Crystal & Symmetry & System & Method & Remark & Result \\
\hline
TaV2 & Cmmm, No. 65 & - & PBEsol+DMFT & - & electronic heat capacity coefficient γ 15.075 mJ/(mol K²) \\
a-TiO2-La2O3-Al2O3 (molar ratio 57.1:24.3:18.6) & - & - & r²SCAN+rVV10 & a learned potential made the glass & vibrational entropy at 300 K 2.31 k_B per atom; zero-point energy 71.3 meV/atom \\
Cu10Sn3 with 8/20 of the Cu sublattice occupied by Zn & - & - & r2SCAN & it fails the test of stability & volume change on forming from the elements -3.52 %; heat of formation 0.0481 eV/atom; energy above competing phases 0.13 eV/atom \\
ZrTiSn & P4/nmm, No. 129 & - & PBEsol+DMFT & - & electronic heat capacity coefficient γ 8.832 mJ/(mol K²) \\
BaScMg2 & P4/mmm, No. 123 & - & r2SCAN & - & energy above hull 92 meV/atom; cohesive energy 2.35 eV/atom; states at Fermi level 0.84 per eV per atom; unenhanced Sommerfeld coefficient 7.88 mJ/(mol K²); density 3.11 g/cm³ \\
ordered NiSe0.5S0.5 & Cmm2, No. 35 & - & r2SCAN & - & isochoric heat capacity (50 K) 13.2 J/(mol K); isochoric heat capacity (100 K) 28.0 J/(mol K); isochoric heat capacity (200 K) 41.6 J/(mol K); isochoric heat capacity (298 K) 45.8 J/(mol K); isochoric heat capacity (600 K) 48.8 J/(mol K); isochoric heat capacity (1000 K) 49.4 J/(mol K) \\
BaPbHfNbO6 & P4/nmm, No. 129 & - & PBEsol+DMFT & - & electronic heat capacity coefficient γ 11.15 mJ/(mol K²) \\
LaScGe3 & P63/mmc, No. 194 & - & r2SCAN & - & energy above hull 28 meV/atom; cohesive energy 4.71 eV/atom; states at Fermi level 0.51 per eV per atom; unenhanced Sommerfeld coefficient 5.95 mJ/(mol K²); density 5.99 g/cm³ \\
FeGaGe & Fddd, No. 70 & - & PBEsol+DMFT & - & electronic heat capacity coefficient γ 34.14 mJ/(mol K²) \\
Sc4CoCu3 & P4/mmm, No. 123 & -2.4% biaxial strain in the (001) plane & PBEsol+DMFT & - & electronic heat capacity coefficient γ 17.504 mJ/(mol K²) \\
a-Se50As27Si23 & - & - & r²SCAN+rVV10 & a learned potential made the glass & vibrational entropy at 300 K 4.29 k_B per atom; zero-point energy 36.2 meV/atom \\
CrRh2Cu & Pmmm & - & r2SCAN & - & energy above hull 51 meV/atom; cohesive energy 4.63 eV/atom; states at Fermi level 0.81 per eV per atom; unenhanced Sommerfeld coefficient 7.64 mJ/(mol K²); density 10.22 g/cm³ \\
In11Sn & P6/mmm, No. 191 & - & r2SCAN & - & cohesive energy 2.44 eV/atom; states at Fermi level 0.46 per eV per atom; unenhanced Sommerfeld coefficient 13.1 mJ/(mol K²); density 7.18 g/cm³; formation energy with spin-orbit coupling 0.036 eV/atom \\
RuPtGa2 & P4/mmm & - & r2SCAN & - & energy above hull 49 meV/atom; cohesive energy 4.92 eV/atom; states at Fermi level 0.24 per eV per atom; unenhanced Sommerfeld coefficient 2.24 mJ/(mol K²); density 12.89 g/cm³; formation energy with spin-orbit coupling -0.483 eV/atom \\
InGa4Al & C2/m, No. 12 & - & r2SCAN & - & energy above hull 80 meV/atom; cohesive energy 2.81 eV/atom; states at Fermi level 0.31 per eV per atom; unenhanced Sommerfeld coefficient 4.44 mJ/(mol K²); density 5.63 g/cm³ \\
PaMo4O12 & I4/mmm, No. 139 & - & r²SCAN+U & - & energy above hull 120 meV/atom; states at Fermi level 0.21 per eV per atom; unenhanced Sommerfeld coefficient 8.3 mJ/(mol K²); density 5.94 g/cm³; formation energy with spin-orbit coupling -2.293 eV/atom \\
Mn2CoSb & Imm2, No. 44 & - & r2SCAN & - & vibrational entropy (50 K) 16.4 J/(mol K); vibrational entropy (100 K) 52.0 J/(mol K); vibrational entropy (200 K) 108.0 J/(mol K); vibrational entropy (298 K) 145.2 J/(mol K); vibrational entropy (600 K) 213.2 J/(mol K); vibrational entropy (1000 K) 263.6 J/(mol K) \\
GaCrO3 & R-3 & element: Ga & harmonic phonons in HSE06 (as a correction to r²SCAN's, with PBEsol+U's Born charges) & - & ratio of the lowest phonon gap's upper edge to its lower (1 if there is no gap) by HSE06 1; zero-point energy by HSE06 76.5 meV per atom; vibrational entropy at 298 K by HSE06 73.5 J/(mol K); harmonic heat capacity at 298 K by HSE06 89.5 J/(mol K); mean frequency of Ga's vibrations by HSE06 235 cm⁻¹; mean force constant of Ga by HSE06 277.8 N/m \\
Ti5CoZn4 & P4/mmm, No. 123 & - & PBEsol+DMFT & - & electronic heat capacity coefficient γ 18.30 mJ/(mol K²) \\
TiRuCoP2 & I-4m2 & - & PBEsol+DMFT & - & electronic heat capacity coefficient γ 7.415 mJ/(mol K²) \\
Na2IrBr6 & P-31m, No. 162 & - & r²SCAN+rVV10 & - & energy above hull 50 meV/atom; cohesive energy 3.00 eV/atom; states at Fermi level 0.45 per eV per atom; unenhanced Sommerfeld coefficient 9.63 mJ/(mol K²); density 4.63 g/cm³; formation energy with spin-orbit coupling -0.931 eV/atom \\
SrMgZnF6 & P-31c, No. 163 & - & r2SCAN & - & isochoric heat capacity (50 K) 38.7 J/(mol K); isochoric heat capacity (100 K) 95.4 J/(mol K); isochoric heat capacity (200 K) 164.7 J/(mol K); isochoric heat capacity (298 K) 192.6 J/(mol K); isochoric heat capacity (600 K) 216.0 J/(mol K); isochoric heat capacity (1000 K) 221.4 J/(mol K) \\
Ni2ZrGe2 & I4/mmm, No. 139 & - & PBEsol+DMFT & - & electronic heat capacity coefficient γ 6.820 mJ/(mol K²) \\
SrCoZnGe2 & I-4m2, No. 119 & - & r2SCAN & - & energy above hull 66 meV/atom; cohesive energy 3.50 eV/atom; states at Fermi level 0.26 per eV per atom; unenhanced Sommerfeld coefficient 3.10 mJ/(mol K²); density 6.26 g/cm³ \\